When RuPbF₅ (C2/c, no. 15) is calculated with DFT-r2SCAN, the mean atomic volume is 17 Å^3/atom.
We ran DFT-r2SCAN on Y2ZnTiO6 (P21/c) and found that its conduction-band density-of-states effective mass is 2.1 m_e, its 300 K effective density of conduction-band states NC is 7.4e+19 cm⁻³, its spacing of the two lowest CBs is 0.09 eV, its mh* is 3.2 m_e, its mh* (DOS) is 10 m_e and its valence-band effective DOS at 300 K is 8e+20 cm⁻³.
We ran DFT-r2SCAN on a (001)-oriented Mg₂Si₅N₈ surface (P2₁, no. 4) and found that its γ_surf is 2.0 J m⁻².
We ran r2SCAN+rVV10 with HSE06 band edges on Zn on Cd's site in CdZn3Se4 (Amm2) (in the growth that favours it most) (remark: Its formation energy is below zero at every Fermi level, so either the crystal takes up this defect in bulk, or a competing phase that would limit it isn't listed) and found that its ΔHf (EF = E_VBM + Eg/2) is -0.19 eV.